{"formula": "wurtzite CdSe", "case": "after r2SCAN+rVV10 structural relaxation", "xc": "r²SCAN+rVV10 with independent particles and r²SCAN+rVV10's gap", "remark": "at long wavelengths", "n": 2.58, "refractive index anisotropy (Δn)": 0.0101, "measured": "refractive index = 2.42 (wavelength above 8 um), size of the birefringence = 0.019 (single crystal, positive uniaxial)"}
{"formula": "Na3AlF6", "sg": "P21/c", "xc": "DFT-PBEsol", "remark": "of the electrons alone, at long wavelengths", "n": 1.38, "refractive index anisotropy (Δn)": 0.00166, "measured": "refractive index = 1.35 (at 5000 nm), size of the birefringence = 0.001 (cryolite, single crystal, at 589 nm)"}
{"formula": "BaLa2ZnO5", "sg": "I4/mcm", "case": "on the r2SCAN+rVV10 structure", "xc": "DFT-r2SCAN", "remark": "of the electrons alone, at long wavelengths", "n": 2.11, "refractive index anisotropy (Δn)": 0.0300}
{"formula": "Ta2SnCoO8", "sg": "No. 65", "xc": "HSE06, on the structure from r²SCAN+U, of the electrons alone, at long wavelengths", "n": 2.114, "refractive index anisotropy (Δn)": 0.248}
{"formula": "CuSr2O2Br2", "sg": "No. 139", "xc": "PBE0", "remark": "of the electrons alone, at long wavelengths", "n": 1.90, "refractive index anisotropy (Δn)": 0.173}
{"formula": "Bi2FeGaO6", "sg": "P1", "xc": "HSE06, on the structure from r²SCAN+U, of the electrons alone, at long wavelengths", "n": 2.267, "refractive index anisotropy (Δn)": 0.160}
{"formula": "NaBrO3", "sg": "No. 198", "xc": "DFT-PBEsol", "remark": "of the electrons alone, at long wavelengths", "n": 1.69, "refractive index anisotropy (Δn)": 0.000, "measured": "refractive index = 1.6168 (cubic, at 589 nm)"}
{"formula": "rock-salt SrS", "sg": "Fm-3m", "xc": "r²SCAN0", "remark": "of the electrons alone, at long wavelengths", "n": 2.00, "refractive index anisotropy (Δn)": 0.000, "measured": "refractive index = 2.107 (B1, at 589 nm)"}
{"formula": "BaN6", "sg": "No. 11", "xc": "DFT-PBEsol", "remark": "of the electrons alone, at long wavelengths", "n": 1.78, "refractive index anisotropy (Δn)": 0.342}
{"formula": "Ca4GdO10B3", "sg": "No. 8", "xc": "DFT (LDA)", "remark": "of the electrons alone, at long wavelengths", "n": 1.83, "refractive index anisotropy (Δn)": 0.0327, "measured": "size of the birefringence = 0.035 (single crystal, at 532 nm)"}